DFT results

According to r2SCAN meta-GGA, RbScS$_2$ in P6$_3$/mmc has a hole mass (harmonic mean over directions) of 0.617 m_e.
According to r2SCAN+D3(BJ)-ATM, Rb$_2$YScS$_4$ in P$\bar{3}$m1 has a hole mass (harmonic mean over directions) of 0.676 m_e.